Calculated properties

When tetragonal TiWGe (titanium tungsten germanide) in No. 129 is calculated with r²SCAN, the volume of the conventional unit cell is 97.02 Å³, the number of atoms in the cell is 6 and the volume per atom is 16.17 Å³.
When ilmenite-type LiTaO3 in No. 148 is calculated with r²SCAN, the cell volume (hexagonal axes, 30 atoms) is 335.1 Å³ and the volume per atom is 11.17 Å³.
When tetragonal K2BaSnSe4 (potassium barium tin selenide) in No. 122 is calculated with GGA-PBE, the unit cell volume (32 atoms) is 1088 Å³.
When hexagonal Pd6Ge2Si in No. 189 is calculated with optPBE-vdW, the conventional cell volume is 137.4 Å³ and the number of formula units Z is 1.